crystal	symmetry	method	result
TiNbPdZn	P4mm	r²SCAN	Vzz at the Zn nucleus -2.56 ×10²¹ V/m²; asymmetry parameter of the electric field gradient at Zn 0.00; magnitude of e²qQ/h at the Zn site 7.54 MHz; highest pure quadrupole resonance frequency of zinc 2.26 MHz
ScHf3Al8	P3m1	r²SCAN	Vzz at the Sc nucleus -0.91 ×10²¹ V/m²; asymmetry parameter of the electric field gradient at Sc 0.00; magnitude of e²qQ/h at the Sc site 4.87 MHz; highest pure quadrupole resonance frequency of scandium 1.04 MHz
SnInLiCl₄	P2₁/m	r2SCAN+rVV10	Vzz at the Li nucleus -0.087 ×10²¹ V/m²; asymmetry parameter of the electric field gradient at Li 0.13; magnitude of e²qQ/h at the Li site 0.085 MHz; highest pure quadrupole resonance frequency of lithium 0.042 MHz; Vzz at the In nucleus -7.63 ×10²¹ V/m²; asymmetry parameter of the electric field gradient at In 0.27
Cu2ZnInS4	I-42m	r²SCAN	Vzz at the Cu nucleus 0.79 ×10²¹ V/m²; asymmetry parameter of the electric field gradient at Cu 0.00; magnitude of e²qQ/h at the Cu site 4.18 MHz; highest pure quadrupole resonance frequency of copper 2.09 MHz; Vzz at the Zn nucleus -0.88 ×10²¹ V/m²; asymmetry parameter of the electric field gradient at Zn 0.00
NbCu₃O₄	I4̄2m	r²SCAN	Vzz at the Nb nucleus 0.78 ×10²¹ V/m²; asymmetry parameter of the electric field gradient at Nb 0.00; magnitude of e²qQ/h at the Nb site 6.05 MHz; highest pure quadrupole resonance frequency of niobium 1.01 MHz; Vzz at the O nucleus -1.16 ×10²¹ V/m²; asymmetry parameter of the electric field gradient at O 0.04
Ac2HgO2S2	P-3m1	r2SCAN+rVV10	Vzz at the Ac nucleus -6.77 ×10²¹ V/m²; asymmetry parameter of the electric field gradient at Ac 0.00; Vzz at the O nucleus -1.53 ×10²¹ V/m²; asymmetry parameter of the electric field gradient at O 0.00; magnitude of e²qQ/h at the O site 0.948 MHz; highest pure quadrupole resonance frequency of oxygen 0.284 MHz
Ti₄GeAsN₂	P6̄m2	r²SCAN	Vzz at the Ge nucleus -19.4 ×10²¹ V/m²; asymmetry parameter of the electric field gradient at Ge 0.00; magnitude of e²qQ/h at the Ge site 92.0 MHz; highest pure quadrupole resonance frequency of germanium 15.3 MHz; Vzz at the As nucleus -8.92 ×10²¹ V/m²; asymmetry parameter of the electric field gradient at As 0.00
Ni₃Ti₃GeSi₂	P6̄2m	r²SCAN	Vzz at the Si nucleus -0.54 ×10²¹ V/m²; asymmetry parameter of the electric field gradient at Si 0.00
LaCrSb₃ (lanthanum chromium triantimonide)	Pbcm	r2SCAN+rVV10	Vzz at the La nucleus 2.96 ×10²¹ V/m²; asymmetry parameter of the electric field gradient at La 0.53; magnitude of e²qQ/h at the La site 14.8 MHz; highest pure quadrupole resonance frequency of lanthanum 3.07 MHz; Vzz at the Cr nucleus 0.48 ×10²¹ V/m²; asymmetry parameter of the electric field gradient at Cr 0.53
NiFeMn₂	P4mm	r²SCAN	Vzz at the Fe nucleus 0.41 ×10²¹ V/m²; asymmetry parameter of the electric field gradient at Fe 0.00; Vzz at the Ni nucleus -3.19 ×10²¹ V/m²; asymmetry parameter of the electric field gradient at Ni 0.00; magnitude of e²qQ/h at the Ni site 12.5 MHz; highest pure quadrupole resonance frequency of nickel 6.25 MHz
GaIr₂Ta₂Sb	I4̄2d	r²SCAN	Vzz at the Ta nucleus -6.89 ×10²¹ V/m²; asymmetry parameter of the electric field gradient at Ta 0.96; magnitude of e²qQ/h at the Ta site 528 MHz; highest pure quadrupole resonance frequency of tantalum 102 MHz; Vzz at the Ga nucleus -0.84 ×10²¹ V/m²; asymmetry parameter of the electric field gradient at Ga 0.00
Na2Pb3ThTe6	C2/m	r2SCAN+rVV10	Vzz at the Na nucleus -0.086 ×10²¹ V/m²; asymmetry parameter of the electric field gradient at Na 0.21; magnitude of e²qQ/h at the Na site 0.217 MHz; highest pure quadrupole resonance frequency of sodium 0.109 MHz; Vzz at the Th nucleus 5.92 ×10²¹ V/m²; asymmetry parameter of the electric field gradient at Th 0.49
Ra2MgBr6	P21/c	r2SCAN+rVV10	Vzz at the Ra nucleus 7.07 ×10²¹ V/m²; asymmetry parameter of the electric field gradient at Ra 0.73; Vzz at the Mg nucleus 0.60 ×10²¹ V/m²; asymmetry parameter of the electric field gradient at Mg 0.78; magnitude of e²qQ/h at the Mg site 2.88 MHz; highest pure quadrupole resonance frequency of magnesium 0.790 MHz
USrKCl₆	P3̄1c	r2SCAN+U	Vzz at the K nucleus 0.37 ×10²¹ V/m²; asymmetry parameter of the electric field gradient at K 0.00; magnitude of e²qQ/h at the K site 0.539 MHz; highest pure quadrupole resonance frequency of potassium 0.269 MHz; Vzz at the Sr nucleus 2.21 ×10²¹ V/m²; asymmetry parameter of the electric field gradient at Sr 0.00
Cu₂LiRbCl₄	I222	r2SCAN+rVV10	Vzz at the Cl nucleus 9.34 ×10²¹ V/m²; asymmetry parameter of the electric field gradient at Cl 0.20; magnitude of e²qQ/h at the Cl site 18.4 MHz; highest pure quadrupole resonance frequency of chlorine 9.28 MHz
TaTi₄Hf₃N₈	R3̄m	r²SCAN	Vzz at the Hf nucleus -1.38 ×10²¹ V/m²; asymmetry parameter of the electric field gradient at Hf 0.83; magnitude of e²qQ/h at the Hf site 113 MHz; highest pure quadrupole resonance frequency of hafnium 22.3 MHz; Vzz at the Ta nucleus 0.68 ×10²¹ V/m²; asymmetry parameter of the electric field gradient at Ta 0.00
AgLaBaTeS₂	Cmcm	r2SCAN+rVV10	Vzz at the Ag nucleus 3.43 ×10²¹ V/m²; asymmetry parameter of the electric field gradient at Ag 0.22; Vzz at the Ba nucleus -4.96 ×10²¹ V/m²; asymmetry parameter of the electric field gradient at Ba 0.38; magnitude of e²qQ/h at the Ba site 28.3 MHz; highest pure quadrupole resonance frequency of barium 14.5 MHz
CuCaSrAs₂	Cmc2₁	r²SCAN	Vzz at the Sr nucleus 5.66 ×10²¹ V/m²; asymmetry parameter of the electric field gradient at Sr 0.52; magnitude of e²qQ/h at the Sr site 41.7 MHz; highest pure quadrupole resonance frequency of strontium 6.80 MHz; Vzz at the Ca nucleus 1.20 ×10²¹ V/m²; asymmetry parameter of the electric field gradient at Ca 0.32
Ir₂La₆C	P2₁/c	r²SCAN	Vzz at the C nucleus -0.32 ×10²¹ V/m²; asymmetry parameter of the electric field gradient at C 0.41
C10H6ClNO	P21/c	r2SCAN+rVV10	Vzz at the O nucleus -17.9 ×10²¹ V/m²; asymmetry parameter of the electric field gradient at O 0.31; magnitude of e²qQ/h at the O site 11.1 MHz; highest pure quadrupole resonance frequency of oxygen 3.27 MHz; Vzz at the N nucleus -9.31 ×10²¹ V/m²; asymmetry parameter of the electric field gradient at N 0.14
Mg3Ga2	P4/mbm	r²SCAN	Vzz at the Ga nucleus 4.68 ×10²¹ V/m²; asymmetry parameter of the electric field gradient at Ga 0.55; magnitude of e²qQ/h at the Ga site 19.3 MHz; highest pure quadrupole resonance frequency of gallium 10.1 MHz
GdLa₇O₁₂	I2₁2₁2₁	r²SCAN	Vzz at the Gd nucleus -9.10 ×10²¹ V/m²; asymmetry parameter of the electric field gradient at Gd 0.12; magnitude of e²qQ/h at the Gd site 279 MHz; highest pure quadrupole resonance frequency of gadolinium 140 MHz
CsCuNiF5	Imma	r2SCAN+U	Vzz at the Cs nucleus 7.06 ×10²¹ V/m²; asymmetry parameter of the electric field gradient at Cs 0.20; magnitude of e²qQ/h at the Cs site 0.585 MHz; highest pure quadrupole resonance frequency of cesium 0.125 MHz; Vzz at the Cu nucleus -9.38 ×10²¹ V/m²; asymmetry parameter of the electric field gradient at Cu 0.02
FeMn₄O₈	C2/m	r2SCAN+U	Vzz at the Fe nucleus 5.85 ×10²¹ V/m²; asymmetry parameter of the electric field gradient at Fe 0.41